First-principles data

Calculations on tetragonal CrNbC2 [P4/mmm] with DFT (PBEsol) yield a lowest optical phonon at the zone centre (negative if imaginary) of 186.4 cm⁻¹.

With DFT (PBEsol), we obtain for cubic Na3OCl [Pm-3m] a lowest optical phonon at the zone centre (negative if imaginary) of 72.62 cm⁻¹.